First-principles data

Crystal & Space group & Case & Method & Remark & Sommerfeld parameter γ [mJ/(mol K²)] & expt. \\
\hline
trigonal MgYNi$_2$Ga$_2$ & P$\bar{3}$m1 & (10$\bar{1}$0) surface, 3.6 Å film & PBEsol+DMFT & - & 10.176 & - \\
orthorhombic molybdenum diphosphide (MoP2) & Cmc2$_1$ & - & PBEsol+DMFT & - & 1.419 & - \\
D1a WNi$_4$ & - & - & PBEsol+DMFT & - & 13.750 & - \\
MnMo & P4/nmm & - & PBEsol+DMFT & not the ground state & 23.32 & - \\
FeIr3 & Pm-3m & +1.5% biaxial strain in the (111) plane & PBEsol+DMFT & - & 16.080 & - \\
rhombohedral Y$_2$Cr$_3$Al & R$\bar{3}$m & - & PBEsol+DMFT & - & 37.734 & - \\
Hf3RuRh2 & P4/mmm & - & PBEsol+DMFT & - & 11.322 & - \\
hexagonal ZrNi$_2$Sb & P6$_3$/mmc & - & PBEsol+DMFT & - & 8.552 & - \\
Sr2Ti2As2OF2 & I4/mmm & (100) surface, 6.0 Å film & PBEsol+DMFT & - & 20.799 & - \\
trigonal dititanium nitride (Ti2N) & P$\bar{3}$m1 & - & PBEsol+DMFT & - & 11.076 & - \\
monoclinic Rh$_2$Co$_8$Pt & C2/m & - & PBEsol+DMFT & - & 165.2 & - \\
monoclinic TiSnS$_3$Se & Pm & - & PBEsol+DMFT & - & 1.692 & - \\
bcc niobium (Nb) & - & -3% uniaxial strain along [001] & PBEsol+DMFT & - & 4.086 & unstrained Nb (bcc, Im-3m): Sommerfeld coefficient = 7.79 mJ/(mol K²) \\
orthorhombic Ru$_3$Rh$_4$Co & Amm2 & - & PBEsol+DMFT & - & 38.680 & - \\
monoclinic TiNbO$_4$ & C2/m & - & PBEsol+DMFT & - & 13.506 & - \\
monoclinic Y$_3$Ru$_4$Bi & C2/m & - & PBEsol+DMFT & - & 12.928 & - \\
trigonal ZrTiWTe$_6$ & P312 & - & PBEsol+DMFT & - & 15.165 & - \\
orthorhombic IrCo$_2$Cu$_2$Al & Imm2 & at 12 GPa & PBEsol+DMFT & - & 51.246 & - \\
trigonal ordered Hf$_{0.5}$Ti$_{0.5}$Fe$_2$ & P$\bar{3}$m1 & - & PBEsol+DMFT & - & 31.26 & - \\
HfTaNbWSi2 & Cm & - & PBEsol+DMFT & - & 7.116 & - \\
trigonal WVSSe$_2$Te & P3m1 & - & PBEsol+DMFT & - & 17.472 & - \\
Ti$_2$CO & - & (110) thin film, about 8 Å thick, with Ni for the outermost Ti & PBEsol+DMFT & - & 9.972 & - \\
TiSi & Cmcm & (010) surface, 4.7 Å film & PBEsol+DMFT & - & 3.980 & - \\
RuAl3 & Cmcm & - & PBEsol+DMFT & - & 4.564 & - \\